Calculated properties

r²SCAN+U run on SrNiF5 (C2/c) finished: average Bader volume per Sr atom = 16.9 Å³, average Bader volume per Ni atom = 7.1 Å³, average Bader volume per F atom = 15.9 Å³
DFT (r2SCAN) run on Ca2Zn5Si3 (P-4m2) finished: L* value = 81, a* value = 1, CIELAB yellow-blue coordinate b* = -3, chroma C* = 3
DFT (r2SCAN) run on MnIr5 (P2/m) finished: shear modulus = 194 GPa, modulus of elasticity = 483 GPa
DD-r²SCANH run on BaLaAuS3 (Cmcm) finished: theoretical lowest direct bandgap = 3.084 eV
DFT-PBEsol run on ZrWSi (Ima2) finished: bulk modulus B = 200 GPa
PET-OMat-S+D3(BJ) (machine-learned potential) run on AuPS2 (Pm), sheet, 2 layers finished: cleavage energy = 0.4 J m-2
DFT (r2SCAN) run on Mg8In2Sb (C2/m) (remark: metallic, and in good metals electrons carry most of the heat) finished: B/G = 2.33, longitudinal wave speed cL = 4.39 km s⁻¹, transverse sound velocity = 2.29 km s⁻¹, mean sound velocity vm = 2.57 km s⁻¹, Debye temp. = 270 K, minimal lattice thermal conductivity (k_min) = 0.62 W/(m·K)
hybrid DFT (HSE06) run on Rb3Li(O2)4 (I4/mmm) finished: formation energy from the elements = -0.7 eV atom⁻¹
DFT (r2SCAN) run on (001) Pr3SbO7 surface (Cmcm), outermost layer 2 O, subsurface PrSb, from the bulk band edges (remark: 4f levels left out) finished: VBM depth below vacuum = 5.9 eV
r²SCAN + SOC run on AgTi2S4 (Fd-3m) finished: total spin magnetisation (μ₀M_spin) = 0.08 T
r²SCAN+rVV10 run on Ca6P3F (Cmc2_1) finished: theoretical energy gap = 0.0 eV
DFT (r2SCAN) run on Ni9AlSi2 (P4/mmm) finished: net magnetization = 0.1 μB/atom
DFT (r2SCAN) run on MgMnPd2 (Pmma) finished: bulk modulus B = 117 GPa
DFT (r2SCAN) run on Tb2Te4O11 (C2/c) finished: root-mean-square displacement of Tb along one axis at 298 K = 0.077 Å, root-mean-square displacement of Te along one axis at 298 K = 0.081 Å, root-mean-square displacement of O along one axis at 298 K = 0.100 Å
hybrid DFT (HSE06) run on La2LuNi2 (Cmmm) finished: lowest zone-centre optic mode frequency (negative when imaginary) = 74.93 cm^-1
r²SCAN+rVV10 run on MgHg4Se5 (I-4m2), (101) surface, ending in Hg over Se and Mg and, on the other side, ending in Se over Hg and Se finished: average surface energy = 0.41 J m-2, mean tensile surface stress averaged over in-plane directions = 0.2 N/m